orthorhombic Ag1 Ba1 Er1 Se3 in Cmcm
functional: r2SCAN+rVV10 shifted to the HSE06 gap
n(0): 2.57
high-frequency relative permittivity: 6.59
RI at 589 nm: 2.76
long-wavelength Δn: 0.055
birefringence value (Δn) at λ = 589 nm: 0.086
photon energy hν at the 1 per micron onset of direct absorption: 2.48 eV

orthorhombic Ca3 Ga4 O9 in Cmm2
functional: r2SCAN shifted to the HSE06 gap
n(0): 1.77
high-frequency relative permittivity: 3.13
RI at 589 nm: 1.80
long-wavelength Δn: 0.033
birefringence value (Δn) at λ = 589 nm: 0.033
Abbe value: 41

monoclinic Cl2 Mg2 Ni1 O6 Se2 in C2/m
functional: r2SCAN+U shifted to the HSE06 gap
n(0): 1.82
high-frequency relative permittivity: 3.33
RI at 589 nm: 1.86
long-wavelength Δn: 0.091
birefringence value (Δn) at λ = 589 nm: 0.098
Abbe value: 37

PbTa4O11 in R32
functional: r2SCAN shifted to the HSE06 gap
n(0): 2.22
high-frequency relative permittivity: 4.94
RI at 589 nm: 2.29
long-wavelength Δn: 0.058
birefringence value (Δn) at λ = 589 nm: 0.066
Abbe value: 25

trigonal Cd1 Cl6 Dy1 Tl1 in P-31c
functional: r2SCAN+rVV10 shifted to the HSE06 gap
n(0): 1.81
high-frequency relative permittivity: 3.26
RI at 589 nm: 1.84
long-wavelength Δn: 0.007
birefringence value (Δn) at λ = 589 nm: 0.007
Abbe value: 30

RbLu(SeO4)2 in P-3
functional: r2SCAN shifted to the HSE06 gap
n(0): 1.63
high-frequency relative permittivity: 2.67
RI at 589 nm: 1.65
long-wavelength Δn: 0.020
birefringence value (Δn) at λ = 589 nm: 0.020
Abbe value: 55

triclinic C10H13O11Pr in P-1
functional: r2SCAN+rVV10 shifted to the HSE06 gap
n(0): 1.71
high-frequency relative permittivity: 2.94
RI at 589 nm: 1.75
long-wavelength Δn: 0.244
birefringence value (Δn) at λ = 589 nm: 0.288
Abbe value: 24

hexagonal F1 Mn3 O12 Sr5 in P63/m
functional: r2SCAN+U shifted to the HSE06 gap
n(0): 1.90
high-frequency relative permittivity: 3.61
RI at 589 nm: 1.96
long-wavelength Δn: 0.004
birefringence value (Δn) at λ = 589 nm: 0.002
Abbe value: 21

RuSe2 in P21/m
functional: r2SCAN+rVV10 shifted to the HSE06 gap
n(0): 4.46
high-frequency relative permittivity: 19.9
RI at 589 nm: 3.95
long-wavelength Δn: 0.699
birefringence value (Δn) at λ = 589 nm: 1.097
photon energy hν at the 1 per micron onset of direct absorption: 0.70 eV

cubic Ca1 O6 Sr2 Te1 in Fm-3m
functional: r2SCAN shifted to the HSE06 gap
n(0): 1.82
high-frequency relative permittivity: 3.31
RI at 589 nm: 1.84
Abbe value: 51
photon energy hν at the 1 per micron onset of direct absorption: 6.27 eV
computed offset of the absorption onset above the band gap: 0.95 eV

monoclinic Ba2 S2 Si1 Te2 in P21/m
functional: r2SCAN+rVV10 shifted to the HSE06 gap
n(0): 2.40
high-frequency relative permittivity: 5.76
RI at 589 nm: 2.56
long-wavelength Δn: 0.165
birefringence value (Δn) at λ = 589 nm: 0.230
photon energy hν at the 1 per micron onset of direct absorption: 3.04 eV

monoclinic C4H4BrN2O3Rb in P21/c
functional: r2SCAN+rVV10 shifted to the HSE06 gap
n(0): 1.68
high-frequency relative permittivity: 2.83
RI at 589 nm: 1.71
long-wavelength Δn: 0.215
birefringence value (Δn) at λ = 589 nm: 0.230
Abbe value: 35

trigonal Ba2 Ca1 Po3 in P-3m1
functional: r2SCAN+rVV10 shifted to the HSE06 gap
n(0): 2.57
high-frequency relative permittivity: 6.60
RI at 589 nm: 2.94
long-wavelength Δn: 0.015
birefringence value (Δn) at λ = 589 nm: 0.042
photon energy hν at the 1 per micron onset of direct absorption: 2.44 eV

C10H6Cl3NO2S in P-1
functional: r2SCAN+rVV10 shifted to the HSE06 gap
n(0): 2.05
high-frequency relative permittivity: 4.22
RI at 589 nm: 2.56
long-wavelength Δn: 0.901
birefringence value (Δn) at λ = 589 nm: 1.777
photon energy hν at the 1 per micron onset of direct absorption: 2.15 eV

cubic PoO2 (polonium(IV) oxide) in Fm-3m
functional: r2SCAN shifted to the HSE06 gap with spin–orbit coupling
n(0): 2.76
high-frequency relative permittivity: 7.62
RI at 589 nm: 2.96
photon energy hν at the 1 per micron onset of direct absorption: 3.71 eV
computed offset of the absorption onset above the band gap: 1.75 eV
photon energy hν at the 10 per micron onset of direct absorption: 3.71 eV

orthorhombic Cu1 F6 Li1 Rb1 in Imma
functional: r2SCAN shifted to the HSE06 gap
n(0): 3.13
high-frequency relative permittivity: 9.81
long-wavelength Δn: 1.291
birefringence value (Δn) at λ = 589 nm: 0.663
photon energy hν at the 1 per micron onset of direct absorption: 0.54 eV
computed offset of the absorption onset above the band gap: 0.03 eV

monoclinic Be2 Mg1 Te3 in Cc
functional: r2SCAN+rVV10 shifted to the HSE06 gap
n(0): 2.50
high-frequency relative permittivity: 6.27
RI at 589 nm: 2.65
long-wavelength Δn: 0.013
birefringence value (Δn) at λ = 589 nm: 0.016
Abbe value: 14

monoclinic Pa2 Rb3 Se6 Tl1 in C2/m
functional: r2SCAN+rVV10 shifted to the HSE06 gap
n(0): 2.23
high-frequency relative permittivity: 4.98
RI at 589 nm: 2.38
long-wavelength Δn: 0.199
birefringence value (Δn) at λ = 589 nm: 0.292
photon energy hν at the 1 per micron onset of direct absorption: 2.23 eV

orthorhombic LiSH (lithium bisulfide) in Ama2
functional: r2SCAN shifted to the HSE06 gap
n(0): 1.76
high-frequency relative permittivity: 3.08
RI at 589 nm: 1.79
long-wavelength Δn: 0.038
birefringence value (Δn) at λ = 589 nm: 0.036
Abbe value: 33

trigonal K1 Mn1 O6 Ru1 in P312
functional: r2SCAN shifted to the HSE06 gap
n(0): 2.64
high-frequency relative permittivity: 6.98
RI at 589 nm: 3.75
long-wavelength Δn: 0.636
birefringence value (Δn) at λ = 589 nm: 2.195
photon energy hν at the 1 per micron onset of direct absorption: 1.81 eV

monoclinic C6H14Bi2I8N2O4S2 in P21
functional: r2SCAN+rVV10 shifted to the HSE06 gap
n(0): 2.18
high-frequency relative permittivity: 4.77
RI at 589 nm: 2.35
long-wavelength Δn: 0.042
birefringence value (Δn) at λ = 589 nm: 0.061
Abbe value: 8.6

tetragonal Ge2 P2 Sr1 in P42mc
functional: r2SCAN shifted to the HSE06 gap
n(0): 3.23
high-frequency relative permittivity: 10.4
RI at 589 nm: 4.08
long-wavelength Δn: 0.256
birefringence value (Δn) at λ = 589 nm: 0.317
photon energy hν at the 1 per micron onset of direct absorption: 2.03 eV

tetragonal O4 Rb3 Sb1 in I-42m
functional: r2SCAN+rVV10 shifted to the HSE06 gap
n(0): 1.60
high-frequency relative permittivity: 2.57
RI at 589 nm: 1.63
long-wavelength Δn: 0.001
birefringence value (Δn) at λ = 589 nm: 0.002
Abbe value: 34

orthorhombic Au1 La1 O1 Se1 in Cmme
functional: r2SCAN shifted to the HSE06 gap
n(0): 2.78
high-frequency relative permittivity: 7.74
RI at 589 nm: 3.10
long-wavelength Δn: 0.165
birefringence value (Δn) at λ = 589 nm: 0.350
photon energy hν at the 1 per micron onset of direct absorption: 1.91 eV

orthorhombic Ac1 Br1 Te1 in Pnma
functional: r2SCAN+rVV10 shifted to the HSE06 gap
n(0): 2.55
high-frequency relative permittivity: 6.52
RI at 589 nm: 2.76
long-wavelength Δn: 0.074
birefringence value (Δn) at λ = 589 nm: 0.119
photon energy hν at the 1 per micron onset of direct absorption: 2.56 eV

cubic F6 K1 Mo1 Rb2 in Fm-3m
functional: r2SCAN+U shifted to the HSE06 gap
n(0): 1.49
high-frequency relative permittivity: 2.22
RI at 589 nm: 1.50
Abbe value: 69
photon energy hν at the 1 per micron onset of direct absorption: 7.22 eV
computed offset of the absorption onset above the band gap: 3.40 eV

orthorhombic Rb3 Se2 Te2 V1 in Fmm2
functional: r2SCAN+rVV10 shifted to the HSE06 gap
n(0): 2.33
high-frequency relative permittivity: 5.44
RI at 589 nm: 3.00
long-wavelength Δn: 0.068
birefringence value (Δn) at λ = 589 nm: 0.318
photon energy hν at the 1 per micron onset of direct absorption: 1.74 eV

C12H20OS4 in P-1
functional: r2SCAN+rVV10 shifted to the HSE06 gap
n(0): 1.78
high-frequency relative permittivity: 3.15
RI at 589 nm: 1.81
long-wavelength Δn: 0.184
birefringence value (Δn) at λ = 589 nm: 0.207
Abbe value: 34

Sr6BiFe(BO3)6 in R-3
functional: r2SCAN+U shifted to the HSE06 gap
n(0): 1.81
high-frequency relative permittivity: 3.29
RI at 589 nm: 1.85
long-wavelength Δn: 0.032
birefringence value (Δn) at λ = 589 nm: 0.036
Abbe value: 32

monoclinic Cl9 Fe2 K3 Tl1 in Cm
functional: r2SCAN+U+rVV10 shifted to the HSE06 gap
n(0): 1.93
high-frequency relative permittivity: 3.71
RI at 589 nm: 2.44
long-wavelength Δn: 0.071
birefringence value (Δn) at λ = 589 nm: 0.289
photon energy hν at the 1 per micron onset of direct absorption: 1.96 eV

Na3ZrV2Se6 in C2/m
functional: r2SCAN shifted to the HSE06 gap
n(0): 2.80
high-frequency relative permittivity: 7.84
RI at 589 nm: 2.76
long-wavelength Δn: 0.740
birefringence value (Δn) at λ = 589 nm: 0.528
photon energy hν at the 1 per micron onset of direct absorption: 1.31 eV

rhombohedral Cr1 F6 V1 in R-3
functional: r2SCAN+U shifted to the HSE06 gap
n(0): 1.61
high-frequency relative permittivity: 2.58
RI at 589 nm: 1.63
long-wavelength Δn: 0.013
birefringence value (Δn) at λ = 589 nm: 0.016
Abbe value: 32